Computed values

[r²SCAN] Tl2PbNp3O12 (R-3m): energy above the hull (EAH) = 88 meV atom⁻¹, cohesive energy per atom = 5.28 eV/atom, total DOS at the Fermi energy = 0.60 per eV per atom, Sommerfeld parameter γ from the bare DOS at E_F = 25.4 mJ/(mol K²), density ρ = 8.20 g/cc, spin-orbit-corrected formation energy per atom = -2.287 eV/atom
[r²SCAN+rVV10] PbS₈Sn₄ (R3̄m): energy above the hull (EAH) = 83 meV atom⁻¹, cohesive energy per atom = 3.67 eV/atom, total DOS at the Fermi energy = 0.31 per eV per atom, Sommerfeld parameter γ from the bare DOS at E_F = 9.6 mJ/(mol K²), density ρ = 4.51 g/cc, spin-orbit-corrected formation energy per atom = -0.447 eV/atom
[r²SCAN] CoRh₂Sc₃ (P3̄m1): energy above the hull (EAH) = 7 meV atom⁻¹, cohesive energy per atom = 5.43 eV/atom, total DOS at the Fermi energy = 0.28 per eV per atom, Sommerfeld parameter γ from the bare DOS at E_F = 4.02 mJ/(mol K²), density ρ = 6.79 g/cc
[r²SCAN] As₂PdY₂ (P6₃mc): energy above the hull (EAH) = 23 meV atom⁻¹, cohesive energy per atom = 5.10 eV/atom, total DOS at the Fermi energy = 0.14 per eV per atom, Sommerfeld parameter γ from the bare DOS at E_F = 1.60 mJ/(mol K²), density ρ = 6.55 g/cc